First-principles data

Task: estimate the r2SCAN+rVV10 result for GeTa2Se2 (R3m).
Answer: conventional cell volume (hexagonal axes, 15 atoms) 295.4 Å³

Q: What does r2SCAN meta-GGA give for Sn₂RhRu₃Fe₂ (Amm2, no. 38)?
A: The conventional cell volume (16 atoms) is 243.8 Å³.

Q: What does r2SCAN meta-GGA give for CdAsP (Pna2₁, no. 33)?
A: The unit cell volume (Z = 4) is 306.5 Å³.

Task: estimate the r2SCAN meta-GGA result for Ir₃Ti₅ (P4/mmm, no. 123).
Answer: conventional cell volume 121.2 Å³ and number of atoms in the cell 8

Task: estimate the DFT-LDA result for PbSnSeTe (P4/mmm).
Answer: unit cell volume 116.2 Å³ and number of formula units Z 1

Task: estimate the r2SCAN meta-GGA result for Ca₅P₉ (Fdd2, no. 43).
Answer: cell volume V (112 atoms) 2442 Å³

Task: estimate the r2SCAN meta-GGA result for CrThAsN (P4/nmm, no. 129).
Answer: unit-cell volume (8 atoms) 149.2 Å³

Q: What does r2SCAN meta-GGA give for CdRb₄As₂ (R-3m, no. 166)?
A: The volume of the unit cell (hexagonal axes, Z = 3) is 906.5 Å³.